| compound | symmetry | system | functional | remark | result |
|---|---|---|---|---|---|
| LiLuTi2O6 | Pmc21, #26 | wavelength: 589 | HSE06 with independent particles, at long wavelengths | - | HSE06 independent-particle refractive index in the long-wavelength limit 2.11; zero-frequency IPA birefringence from the HSE06 band structure 0.070 |
| CaNi4SbP2 | P4/mmm | 121Sb Mössbauer spectrum | r2SCAN meta-GGA | - | isomer shift at Sb nuclei (InSb standard) 2.28 mm/s; Mössbauer quadrupole coupling of antimony -1.39 mm/s; EFG tensor eigenvalue Vzz for Sb 3.17 ×10²¹ V/m²; electric field gradient asymmetry η at the antimony nucleus 0.00 |
| clinobarylite (BaBe2Si2O7) | - | Be-site Al | DD-RSH-CAM | - | ε(+1/-1) − Ev 7.96 eV; Ec − ε(+1/-1) 1.91 eV; ε(-1/-3) − Ev 9.16 eV; Ec − ε(-1/-3) 0.71 eV |
| Sc3NiAg | Fmmm, #69 | - | r2SCAN meta-GGA | - | average atomic basin volume of scandium from Bader analysis 13.2 Å^3; average atomic basin volume of nickel from Bader analysis 27.4 Å^3; average atomic basin volume of silver from Bader analysis 30.9 Å^3 |
| Y2Se3 | Immm, #71 | - | r²SCAN+rVV10 | - | net magnetic moment μ 0.0 Bohr magnetons per atom |
| MgPSeS2 | C2/m, #12 | S-site N | DD-RSH-CAM | further charges may be stable | ε(+1/-1) − Ev 1.27 eV; Ec − ε(+1/-1) 2.81 eV |
| Hf2Nb2CN2 | Imm2, #44 | - | PET-OMAD-S (machine-learned potential) | - | formation energy per atom -1.2 eV per atom |
| TaNbP2 | Imm2, #44 | - | r2SCAN meta-GGA | - | volume per atom 16 Å3/atom |
| Se(10-10) [P3121]/CuInS2(101) [I-42d] heterojunction | - | - | r²SCAN+rVV10 with HSE06 band edges | - | VBO (film − the substrate) -0.260 eV; CBO (film − the substrate) 0.126 eV |
| Co6PtPd | P4/mmm, #123 | +1.2% uniaxial strain along [110] | DFT-LDA | - | mean density of states in a window of roughly ±0.2 eV centred on EF 1.163 states/eV per atom; DOS spin polarization near EF -71.15 %; maximum site-projected spin moment 1.815 μB |
| La2Mn3O9 | P-3c1, #165 | - | r2SCAN meta-GGA | - | formation energy per atom -2.6 eV per atom |
| Cd2Sn2As3P | C2, #5 | holes in the valence band | r²SCAN + SOC | The undoped crystal's own electrons and holes change the coefficient by 10 μV/K or more up to 10¹⁸ per cm³ at 300 K, up to 10¹⁹ at 600 K and up to 10¹⁹ at 900 K, and the second set's often at heavier doping and lower temperature too. Those values, of which some even have their sign reversed, hang on the gap, and on giving electrons and holes the same relaxation time. r2SCAN usually makes a gap too narrow. HSE06 gives these bands a gap of 0.50 eV | Seebeck coefficient at 900 K and a carrier concentration of 1e+18 cm⁻³ -70 μV/K; Seebeck coefficient at 900 K and a carrier concentration of 1e+19 cm⁻³ 169 μV/K; Seebeck coefficient at 900 K and a carrier concentration of 1e+20 cm⁻³ 252 μV/K; Seebeck coefficient at 900 K and a carrier concentration of 1e+21 cm⁻³ 113 μV/K |
| CsNaMn2Br6 | C2/c, #15 | - | r²SCAN+U+rVV10 | - | E_hull 74 meV atom⁻¹; density 3.64 g/cm³ |
| Li2MoO3 | C2/m, #12 | - | HSE06 hybrid DFT | - | maximum absolute local magnetic moment on Mo (atomic-sphere integration) 0.94 μB |
| Fe7Ni3 | C2/m | - | r2SCAN meta-GGA | - | Fermi-level DOS projected onto Fe 3d orbitals (per eV per Fe atom) 0.49; Fermi-level DOS projected onto Ni 3d orbitals (per eV per Ni atom) 0.76 |
| beta-cristobalite SiO2 | I-42d, #122 | -0.8% biaxial strain in the (001) plane | non-SCC DFTB (tight binding) | - | strain energy 0.217 meV atom⁻¹; avg. in-plane stress (+ = tension) -0.309 GPa |
| AgIr(SO4)2 | C2/m, #12 | Ag-site Sr | HSE06 hybrid DFT | further charges may be stable | ε(+1/0) − Ev 2.48 eV; donor ionization energy (+1/0) 1.14 eV |
| NaPa2UO8 | F222, #22 | - | r2SCAN meta-GGA | - | EFG tensor eigenvalue Vzz for Na -0.032 ×10²¹ V/m²; electric field gradient asymmetry η at the sodium nucleus 0.04; Na quadrupolar coupling constant CQ (absolute value) 0.081 MHz; highest-frequency Na NQR line 0.041 MHz |
| HP-CsB5O8 | - | - | r2SCAN meta-GGA | - | K/μ 1.29; P-wave velocity VP 5.62 km s⁻¹; shear sound velocity 3.47 km s⁻¹; vm 3.83 km s⁻¹; θ_Debye 506 K; minimum lattice thermal conductivity 1.4 W/m·K |
| Sr5Pd2Bi5 | C2/m, #12 | - | r²SCAN+rVV10 | - | formation energy per atom -0.9 eV per atom |
| post-titanite CaGe2O5 | - | Ca-site Sm, in the growth that favours it most | r²SCAN with HSE06 band edges | - | E_form (EF at midgap) -1.13 eV |
| NiCu3 | Cmmm, #65 | - | r²SCAN + SOC | - | spin part of the magnetisation 0.09 T |
| Pd6GaGe | I-42m, #121 | - | r2SCAN meta-GGA | - | volume per atom 15 Å3/atom |
| Eu3SbO7 | Cmcm, #63 | - | r2SCAN meta-GGA | - | average atomic basin volume of europium from Bader analysis 15.1 Å^3; average atomic basin volume of antimony from Bader analysis 9.1 Å^3; average atomic basin volume of oxygen from Bader analysis 14.0 Å^3 |
| RbCu3O2 | P-3m1, #164 | - | r²SCAN+U | - | net magnetic moment μ 0.0 Bohr magnetons per atom |
| BeAl2SiN4 | I-42m | (102) surface, ending in BeAl2SiN4 over BeAl2SiN4 | r2SCAN meta-GGA | - | occupied surface-state level above the bulk VBM 1.24 eV; unoccupied surface-state depth (Ec − Ess) 0.25 eV; half the trace of the surface stress tensor (tensile positive) -0.6 N/m |
| Ho2ReO5 | I4/m, #87 | - | r2SCAN meta-GGA | 4f levels left out | E_hull 19 meV atom⁻¹; density 9.63 g/cm³; formation enthalpy with spin-orbit coupling -3.091 eV per atom |
| Mo6AlPt | Pm-3, #200 | 1 + 1 superlattice | PET-MAD-S 1.6 (machine-learned potential) | - | bulk modulus 218 GPa |
| TiMo7 | Im-3m, #229 | - | r2SCAN meta-GGA | - | net magnetic moment μ 0.0 Bohr magnetons per atom |
| Ra3PbSe4 | Cmmm, #65 | - | r²SCAN+rVV10 | - | electron effective mass along [001] 0.19 m_0; electron effective mass along the a axis 0.38 m_0; electron effective mass along b 2.1 m_0 |
| MgZnSi2O6 | C2/c, #15 | (001) facet, 5.0 Å film | HISS | - | theoretical band-gap energy 5.5 eV |
| Sc4RuCu2Zn | R-3m, #166 | - | DFT (PBEsol) | without LO-TO splitting | highest-frequency Γ mode without LO–TO splitting 252 cm^-1 |